crystal, space group, theory, result
Y3CBi, P4/mbm, PET-OMat-S (machine-learned potential), cell volume V 238.1 Å³; number of atoms in the cell 10
Sc₂NH₃, No. 164, r²SCAN, volume of the conventional unit cell (6 atoms) 48.54 Å³
Si₂GeSn, No. 160, GFN1-xTB (tight binding), cell volume V (hexagonal axes) 294.9 Å³; number of formula units Z 3; volume per atom 24.58 Å³
WRu₅Si₄, No. 123, MS-B86bl, unit cell volume 128.0 Å³; number of formula units Z 1
CdZn₃Se₃Te, No. 160, LDA, unit cell volume (hexagonal axes) 581.3 Å³; number of formula units Z 3
GeSb₂Se₄, No. 166, r2SCAN+rVV10, "unit cell volume (hexagonal axes, Z = 3) 538.4 Å³"
Cu₂AgVTe₄, No. 111, r²SCAN, cell volume (8 atoms) 223.0 Å³; volume per atom 27.87 Å³
Mo₂Al₃, No. 139, PET-OMAD-S (machine-learned potential), unit cell volume 151.5 Å³; number of atoms in the cell 10; volume per atom 15.15 Å³